Calculated properties

Calculations on SnSrBaO₄ (No. 63) with r2SCAN yield a distance to the convex hull of 18 meV/atom, an energy of cohesion of 5.25 eV/atom, a ρ_calc of 6.17 g cm⁻³ and a ΔH_f (incl. SOC) of -2.606 eV/atom.